compound & space group & method & result \\
\hline
monoclinic AgCuGa$_{2}$Se$_{2}$Te$_{2}$ & C2 & GGA-PBEsol & cell volume V 407.7 Å³; number of atoms in the cell 16 \\
orthorhombic CsRbAu$_{2}$Cd & Imm2 & r²SCAN & unit cell volume 325.7 Å³; number of atoms in the cell 10; volume per atom 32.57 Å³ \\
orthorhombic Rb$_{2}$AuSb & Cmcm & r2SCAN+rVV10 & volume of the conventional unit cell (Z = 4) 584.8 Å³ \\
orthorhombic CsPbF$_{5}$ & Imma & r²SCAN & unit cell volume (28 atoms) 610.7 Å³; volume per atom 21.81 Å³ \\
orthorhombic Ta$_{3}$Mo$_{2}$Rh & Cmmm & PET-OMAD-S (machine-learned potential) & cell volume 192.9 Å³; number of formula units Z 2; volume per atom 16.07 Å³ \\
hexagonal KZnSb & P6$_{3}$/mmc & r2SCAN+rVV10 & volume of the conventional unit cell (Z = 2) 182.5 Å³ \\
monoclinic potassium tetrafluoropalladate(II) (K$_{2}$PdF$_{4}$) & C2/m & r²SCAN & unit cell volume 239.2 Å³; number of atoms in the cell 14 \\
hexagonal ZrMoN$_{2}$ & P$\bar{6}$m2 & GGA-PBE & unit cell volume 51.57 Å³; number of formula units Z 1 \\
tetragonal V$_{4}$NO & I4$_{1}$md & r²SCAN & unit cell volume 255.9 Å³; number of formula units Z 4 \\
tetragonal NaBe$_{4}$As$_{3}$ & P4/mmm & BEEF-vdW & cell volume (8 atoms) 132.2 Å³ \\
hexagonal Ni$_{3}$InBi & P$\bar{6}$m2 & GGA-PBE & volume of the conventional unit cell 83.67 Å³; number of atoms in the cell 5; volume per atom 16.73 Å³ \\
hexagonal Zr$_{5}$Sb$_{3}$I & P6$_{3}$/mcm & r2SCAN+rVV10 & volume of the unit cell 405.2 Å³; number of formula units Z 2 \\
cubic Li$_{3}$RhHg$_{4}$ & Im$\bar{3}$m & r²SCAN & unit-cell volume (Z = 2) 271.5 Å³ \\
RbNa2AlF6 & P21/c & r²SCAN & volume of the unit cell 277.2 Å³; number of formula units Z 2 \\
rhombohedral MgPb$_{2}$ZnTe$_{4}$ & R3m & HSE & unit-cell volume (hexagonal axes, 24 atoms) 916.8 Å³ \\
monoclinic FePt$_{3}$ & C2/m & r²SCAN & conventional cell volume (8 atoms) 117.6 Å³ \\
NiTi & P4/mmm & r²SCAN & unit-cell volume 26.38 Å³; number of atoms in the cell 2 \\
tetragonal KNaMg$_{2}$As$_{2}$ & P4mm & r²SCAN & unit cell volume 149.8 Å³; number of atoms in the cell 6 \\
Ge2Sb2Se5 & P-3m1 & r2SCAN+rVV10 & cell volume 898.9 Å³; number of formula units Z 4 \\
tetragonal NbCrPt$_{6}$ & P4/mmm & GGA-PBEsol & conventional cell volume (Z = 1) 119.8 Å³ \\
orthorhombic HfVO$_{4}$ & Cmmm & PET-OMat-S (machine-learned potential) & unit-cell volume 138.4 Å³; number of atoms in the cell 12 \\
tetragonal Li$_{6}$SiAs & P4/mmm & r2SCAN+rVV10 & unit cell volume 115.4 Å³; number of formula units Z 1; volume per atom 14.43 Å³ \\
tetragonal AgIrCu & P4/nmm & r²SCAN & cell volume (6 atoms) 85.59 Å³ \\
monoclinic CsLiGeSe$_{3}$ & C2/m & r2SCAN+rVV10 & unit cell volume 818.9 Å³; number of formula units Z 4 \\
triclinic Ho$_{3}$TaO$_{7}$ & P1 & r²SCAN & volume of the conventional unit cell (22 atoms) 282.3 Å³ \\
tetragonal Sc$_{2}$Ir$_{4}$GaSi$_{3}$ & P$\bar{4}$m2 & r²SCAN & unit cell volume 160.6 Å³; number of atoms in the cell 10 \\
InYO2 & Pmmm & GGA-PBEsol & unit cell volume (4 atoms) 56.95 Å³; volume per atom 14.24 Å³ \\
Sr3O2F & Cmcm & r²SCAN & unit-cell volume 547.9 Å³; number of formula units Z 4 \\
monoclinic ScPd$_{8}$Sb$_{2}$ & C2/m & r²SCAN & unit-cell volume 366.5 Å³; number of formula units Z 2; volume per atom 16.66 Å³ \\
monoclinic Pb$_{2}$BrF$_{3}$ & C2/m & r²SCAN & volume of the unit cell 492.2 Å³; number of formula units Z 4 \\
trigonal Ga$_{3}$NAs$_{2}$ & P3m1 & r²SCAN & cell volume 112.8 Å³; number of atoms in the cell 6 \\
cubic ZrPtGe & F$\bar{4}$3m & r²SCAN & unit-cell volume (Z = 4) 234.8 Å³ \\